Calculated properties

formula	space group	case	functional	remark	result
KCuS	Pnma	at 300 K	r²SCAN+rVV10	-	lattice thermal conductivity 1.7 W/(m K); isotopically pure lattice thermal conductivity 1.7 W/(m K); lattice thermal conductivity in 100 nm grains 1.4 W/(m K); lattice thermal diffusivity 1.2 mm²/s; isochoric heat capacity 1.35 MJ/(m³ K); heat capacity weighted anharmonic linewidth percent of frequency 3.9
ScCrPt4Ga2	P4/mmm	-	r2SCAN	-	states at Fermi level with spin-orbit coupling 0.14 per eV per atom
LaFe2Ga	P63/mmc	spins ferromagnetic	HSE06	-	theoretical band gap 0.00 eV
ScRh2PtB	P4/mmm	-	r2SCAN	-	reflectance (450 nm) 57 %; reflectance (550 nm) 58 %; reflectance (633 nm) 54 %; reflectance (650 nm) 55 %
Zr5Co2Pt	I4/mcm	-	r2SCAN	-	mean Bader basin volume (Zr) 15.9 Å³; mean Bader basin volume (Co) 19.4 Å³; mean Bader basin volume (Pt) 29.8 Å³
Nb3MoC4	I4/mmm	-	HSE06	-	volume 10.8 Å³/atom
K2MoH7	C2/c	-	r2SCAN	-	nearest neighbours (Mo–H) 1.76 Å; nearest neighbours (H–H) 1.80 Å; nearest neighbours (K–H) 2.57 Å
Y2PdPtIn4	Amm2	-	r2SCAN	-	unscreened plasma energy of free electrons 3.82 eV; least unscreened plasma energy over polarisations 3.10 eV; lowest plasmon 12.47 eV; plasmonic quality −ε1/ε2 at 633 nm 0.12; sunlight absorbed by an opaque piece 44 %; daylight through a 10 nm film 25 %
CuAlTe2(110) grown on CuGaTe2(110)	-	-	r²SCAN+rVV10	-	work of separation 1.03 J/m²; shortest distance across 2.55 Å; interface dipole 0.05 eV
amorphous Ta2O5-La2O3 (molar ratio 73:27)	-	-	r²SCAN+rVV10	a learned potential made the glass	electronic dielectric constant 4.12; static dielectric constant 19.1
Rb2Sc2As2O	I4/mmm	-	r²SCAN+rVV10	-	bulk over shear modulus 1.56; longitudinal sound speed 4.27 km/s; transverse sound speed 2.51 km/s; mean sound speed 2.78 km/s; Debye temperature 287 K; minimum lattice thermal conductivity 0.62 W/(m K)
Cs3ZnCl5	I4/mcm	holes in the valence band	r²SCAN+SOC	The holes are so heavy that they may hop rather than move in bands, which the calculation assumes	Seebeck coefficient at 600 K (doping 1e+18 per cm³) 803 μV/K; Seebeck coefficient at 600 K (doping 1e+19 per cm³) 604 μV/K; Seebeck coefficient at 600 K (doping 1e+20 per cm³) 405 μV/K; Seebeck coefficient at 600 K (doping 1e+21 per cm³) 204 μV/K
Ti2VMo6	C2/m	-	r2SCAN	-	energy of formation -0.12 eV/atom
La3NS3	Pnma	-	r2SCAN	-	isochoric specific heat at 298 K 0.303 J/(g K)
amorphous Al2O3-ZnO-SiO2 (molar ratio 39.9:51.7:8.4)	-	-	r²SCAN+rVV10	a learned potential made the glass	density 3.85 g/cm³
Sr(SeH)I	P63mc	-	r²SCAN+rVV10	-	energy of formation -1.30 eV/atom